First-principles data

Calculations on tetragonal intermetallic NbNiPt$_{14}$ (P4/mmm, No. 123) with r²SCAN yield a DOS at E$_{F}$ with SOC of 1.08 per eV per atom and a cohesive energy with SOC of 5.40 eV per atom.
With r²SCAN, we obtain for rhombohedral YIr$_{12}$B$_{6}$ (yttrium iridium boride) (R$\bar{3}$m, No. 166) a DOS at E$_{F}$ with SOC of 0.66 per eV per atom and a cohesive energy with SOC of 6.48 eV per atom.
Calculations on rhombohedral Li$_{4}$AmAs$_{2}$ (lithium americium arsenide) (R$\bar{3}$m, No. 166) with r²SCAN yield a DOS at E$_{F}$ with SOC of 0.38 per eV per atom.
Calculations on tetragonal intermetallic Pt$_{9}$ZnAl$_{2}$ (P4/mmm, No. 123) with r²SCAN yield a DOS at E$_{F}$ with SOC of 0.76 per eV per atom and a cohesive energy with SOC of 5.15 eV per atom.